With DFT-HSE06, we obtain for neutral Y_Hf in YHfGe (P4/nmm) (24-atom cell) a density of states within about 0.4 eV of the Fermi level of 0.554 states/eV per atom. Calculations on C_Se in 2H-TaSe2 (P63/mmc) (1 in 16) with BEEF-vdW yield a density of states within about 0.4 eV of the Fermi level of 0.518 states/eV per atom. With DFT-r2SCAN, we obtain for Ge_Sn in La3RhAl3Sn2 (P31m) (1 in 6) a density of states within about 0.4 eV of the Fermi level of 0.426 states/eV per atom. With MS-PBEl, we obtain for CaIr2Ge2 (Fmmm) a density of states within about 0.4 eV of the Fermi level of 0.289 states/eV per atom. With DFT-PBEsol, we obtain for Sn_Ga (next to 6 Ga, 1 Rh, 4 Ru and 3 Sc) in ScRu2RhGa4 (R-3m) (1 in 16) a density of states within about 0.4 eV of the Fermi level of 0.362 states/eV per atom. With DFT-r2SCAN, we obtain for GeAs (C2/m) a density of states within about 0.4 eV of the Fermi level of 0.049 states/eV per atom.